DFT-r2SCAN gives manganese iron germanide (MnFe6Ge6) (#71) a unit cell volume (Z = 2) of 353.6 Å³.